Computed values

r²SCAN with HSE06 band edges predicts that an Al-on-N antisite (Al_{N}) in rock salt AlN (remark: further charges may be stable) has a (+/0) CTL above the VBM of 3.42 eV, a donor ionization energy (+/0) of 2.64 eV, an acceptor ionization energy (0/-) of 3.52 eV and a (0/-) CTL below the CBM of 2.54 eV.